{"formula": "TaRuPd₂ intermetallic", "sg": "P4/mmm", "xc": "DFT (r2SCAN)", "modulus of rigidity (G) [GPa]": 122, "tensile modulus [GPa]": 315, "Poisson's coefficient ν": 0.29, "calculated density [g/cm³]": 13.8, "K [GPa]": 253, "AU": 0.47}